Task: estimate the MACE-MPA-0 (machine-learned potential) result for orthorhombic SrGeOSe2 [P212121, #19].
Answer: unit-cell volume 502.7 Å³ and number of formula units Z 4

Task: estimate the r2SCAN+rVV10 result for triclinic SnS6 [P-1, #2].
Answer: unit-cell volume 1081 Å³ and number of formula units Z 6

Task: estimate the r2SCAN+SOC result for chalcopyrite ZnSiAs2.
Answer: unit-cell volume (Z = 4) 343.4 Å³ and volume per atom 21.46 Å³

Task: estimate the r2SCAN+U result for rhombohedral AgFe3O6 [R3, #146].
Answer: unit-cell volume (hexagonal axes) 320.7 Å³ and number of atoms in the cell 30